DFT results

Compound	Symmetry	Case	Method	Remark	Result
barium magnesium fluoride (Ba2Mg3F10)	C2/m	substitutional sulfur impurity at the fluorine site (S_F), Wyckoff 4i, x = 0.37, y = 0, z = 0.26, growth conditions giving the defect its lowest formation energy	r²SCAN with HSE06 band edges	further charges may be stable	energy of formation for net charge +3 with the electron chemical potential at the VBM -4.64 eV; energy of formation for net charge +2 with the electron chemical potential at the VBM -2.61 eV; energy of formation for net charge 0 with the electron chemical potential at the VBM 3.15 eV; energy of formation for net charge -1 with the electron chemical potential at the VBM 7.79 eV
scandium tungsten oxide (Sc2WO6)	P4_2/mnm	substitutional chlorine impurity at the oxygen site (Cl_O), Wyckoff 4f, x = 0.29, y = 0.29, z = 0, most favourable chemical potentials for this defect	r²SCAN with HSE06 band edges	further charges may be stable	energy of formation for net charge 0 with the electron chemical potential at the VBM 2.39 eV
B2AsP	P-4m2	As on P's site, in the growth that favours it most	r²SCAN with HSE06 band edges	-	energy of formation for net charge 0 with the electron chemical potential at the VBM 0.03 eV
wurtzite magnesium selenide	-	substitutional cerium impurity at the magnesium site (Ce_Mg), under the most favorable growth conditions for the defect	r²SCAN+rVV10 with HSE06 band edges	further charges may be stable	energy of formation for net charge +2 with the electron chemical potential at the VBM -1.45 eV; energy of formation for net charge +1 with the electron chemical potential at the VBM -1.19 eV; energy of formation for net charge 0 with the electron chemical potential at the VBM 2.15 eV
GeSiO4	P3_121	germanium-on-silicon antisite defect (Ge_Si), under the most favorable growth conditions for the defect	r²SCAN with HSE06 band edges	further charges may be stable	energy of formation for net charge 0 with the electron chemical potential at the VBM 0.31 eV
indium gallium nitride (InGa7N8)	Cm	substitutional tin impurity at the indium site (Sn_In), equilibrated with the crystal's decomposition phases	r²SCAN with HSE06 band edges	further charges may be stable	energy of formation for net charge +1 with the electron chemical potential at the VBM -1.64 eV; energy of formation for net charge 0 with the electron chemical potential at the VBM 1.03 eV
Ag2Al2Te3Se	C2	substitutional strontium impurity at the silver site (Sr_Ag), under the most favorable growth conditions for the defect	r²SCAN+rVV10 with HSE06 band edges	-	energy of formation for net charge +1 with the electron chemical potential at the VBM 1.01 eV; energy of formation for net charge -1 with the electron chemical potential at the VBM 4.80 eV
lead titanate	C2/c	vacancy on the oxygen sublattice (V_O), 8f site at (0.1, 0.32, 0.42), most favorable growth conditions for the defect	r²SCAN with HSE06 band edges	further charges may be stable	energy of formation for net charge +2 with the electron chemical potential at the VBM -3.43 eV; energy of formation for net charge +1 with the electron chemical potential at the VBM -0.36 eV; energy of formation for net charge 0 with the electron chemical potential at the VBM 2.52 eV
ordered inverse spinel magnesium orthotitanate	-	magnesium self-interstitial (Mg_i), under the most favorable growth conditions for the defect	r²SCAN with HSE06 band edges	further charges may be stable	energy of formation for net charge +2 with the electron chemical potential at the VBM -6.01 eV; energy of formation for net charge +1 with the electron chemical potential at the VBM -2.02 eV
C-type lutetium oxide	-	lithium interstitial (Li_i), under the most favorable growth conditions for the defect	r²SCAN with HSE06 band edges	-	energy of formation for net charge +1 with the electron chemical potential at the VBM -3.43 eV
Au(SeO3)Cl	P-1	F on O's site, site 2i at 0.34 0.65 0.05, in equilibrium with the phases into which the crystal would decompose	r²SCAN+rVV10 with HSE06 band edges	further charges may be stable	energy of formation for net charge +1 with the electron chemical potential at the VBM -0.63 eV
Al7BN8	Cm	substitutional europium impurity at the aluminum site (Eu_Al), Wyckoff position 4b at (0.34, 0.24, 0.17), most favourable chemical potential limit for the defect	r²SCAN with HSE06 band edges	-	energy of formation for net charge -3 with the electron chemical potential at the VBM 16.56 eV
yttrium thiophosphate	I4_1/acd	substitutional calcium impurity at the yttrium site (Ca_Y), Wyckoff 8a (0, 0.25, 0.38), at the chemical potential limit that most favors the defect	r²SCAN with HSE06 band edges	-	energy of formation for net charge +1 with the electron chemical potential at the VBM 0.81 eV; energy of formation for net charge 0 with the electron chemical potential at the VBM 0.92 eV; energy of formation for net charge -1 with the electron chemical potential at the VBM 1.54 eV
BaY4Si5O17	P21/m	Al on Si's site, site 2e at 0.06 0.25 0.78, in the growth that favours it most	r²SCAN with HSE06 band edges	further charges may be stable	energy of formation for net charge 0 with the electron chemical potential at the VBM 1.64 eV; energy of formation for net charge -1 with the electron chemical potential at the VBM 3.02 eV
Zr3SiO8	I-42m	substitutional aluminum impurity at the silicon site (Al_Si), under the most favorable growth conditions for the defect	r²SCAN with HSE06 band edges	-	energy of formation for net charge +1 with the electron chemical potential at the VBM 0.80 eV; energy of formation for net charge -1 with the electron chemical potential at the VBM 2.40 eV
defect chalcopyrite zinc aluminum telluride	-	aluminum self-interstitial (Al_i), under the most favorable growth conditions for the defect	r²SCAN+rVV10 with HSE06 band edges	-	energy of formation for net charge +1 with the electron chemical potential at the VBM 0.88 eV; energy of formation for net charge 0 with the electron chemical potential at the VBM 3.11 eV; energy of formation for net charge -1 with the electron chemical potential at the VBM 5.34 eV
barium lanthanum platinum oxide (BaLa2PtO5)	P4/mbm	oxygen self-interstitial (O_i), under the most favorable growth conditions for the defect	r²SCAN with HSE06 band edges	further charges may be stable	energy of formation for net charge 0 with the electron chemical potential at the VBM 1.51 eV; energy of formation for net charge -1 with the electron chemical potential at the VBM 2.84 eV; energy of formation for net charge -2 with the electron chemical potential at the VBM 5.17 eV
bismuth diselenide	C2/m	substitutional sulfur impurity at the selenium site (S_Se), Wyckoff 4i, x = 0.35, y = 0, z = 0.39, growth conditions giving the defect its lowest formation energy	r²SCAN+rVV10 with HSE06 band edges	-	energy of formation for net charge 0 with the electron chemical potential at the VBM 0.02 eV
lead tin telluride (PbSnTe2)	R3m	lead self-interstitial (Pb_i), under the most favorable growth conditions for the defect	r²SCAN+rVV10 with HSE06 band edges	further charges may be stable	energy of formation for net charge 0 with the electron chemical potential at the VBM 1.30 eV
stannite CuZn2InSe4	-	substitutional promethium impurity at the indium site (Pm_In), under the most favorable growth conditions for the defect	r²SCAN with HSE06 band edges	-	energy of formation for net charge 0 with the electron chemical potential at the VBM 1.25 eV
cotunnite HfO2	Pnma	C on O's site, site 4c at 0.48 0.25 0.84, in the growth that favours it most	r²SCAN with HSE06 band edges	-	energy of formation for net charge +4 with the electron chemical potential at the VBM -5.52 eV; energy of formation for net charge +3 with the electron chemical potential at the VBM -3.46 eV; energy of formation for net charge -1 with the electron chemical potential at the VBM 6.69 eV; energy of formation for net charge -2 with the electron chemical potential at the VBM 9.90 eV
Na5Pr4Si4O16F	I-4	substitutional chlorine impurity at the oxygen site (Cl_O), Wyckoff position 8g (0.11, 0.38, 0.03), chemical potential limit giving the lowest defect formation energy	r²SCAN with HSE06 band edges	-	energy of formation for net charge +1 with the electron chemical potential at the VBM -2.03 eV; energy of formation for net charge 0 with the electron chemical potential at the VBM 3.14 eV; energy of formation for net charge -1 with the electron chemical potential at the VBM 7.99 eV
BaZn(CO3)F2	P63/m	Cl on O's site, in the growth that favours it most	r²SCAN with HSE06 band edges	further charges may be stable	energy of formation for net charge 0 with the electron chemical potential at the VBM 4.59 eV; energy of formation for net charge -1 with the electron chemical potential at the VBM 9.11 eV
indium aluminum arsenide (InAl3As4)	P-43m	substitutional tin impurity at the indium site (Sn_In), under the most favorable growth conditions for the defect	r²SCAN with HSE06 band edges	-	energy of formation for net charge +1 with the electron chemical potential at the VBM -0.92 eV; energy of formation for net charge 0 with the electron chemical potential at the VBM 1.04 eV; energy of formation for net charge -1 with the electron chemical potential at the VBM 3.23 eV